Calculated properties

compound, space group, system, method, remark, result
ordered Mg0.4Cd0.6Se0.4Te0.6, Cm, "(010) slab, 8.9 Å film", BEEF-vdW, -, E_vac − E_CBM 4.0 eV
ordered BeGeAs0.5P1.5, C2, holes, r2SCAN + SOC, "The undoped crystal's own electrons and holes change the coefficient by 10 μV/K or more up to 10¹⁸ per cm³ at 900 K, and the second set's often at heavier doping and lower temperature too. Those values hang on the gap, and on giving electrons and holes the same relaxation time. r2SCAN usually makes a gap too narrow. HSE06 gives these bands a gap of 1.44 eV", peak relaxation-time-normalized power factor at 300 K with S at least 100 μV K⁻¹ in absolute value 10 ×10¹⁰ W/(m K² s)